{"formula": "LiMnCl4", "sg": "P-1", "xc": "r²SCAN+U+rVV10", "energy above hull (E_hull) [meV/atom]": 0.0, "mass density [g/cm3]": 2.65}
{"formula": "hemimorphite (Zn4Si2O7(OH)2·H2O)", "xc": "r2SCAN", "energy above hull (E_hull) [meV/atom]": 14, "E_coh [eV per atom]": 4.53, "mass density [g/cm3]": 3.48, "measured": "density 3.45 g/cm³ (hemimorphite, mineral specific gravity)"}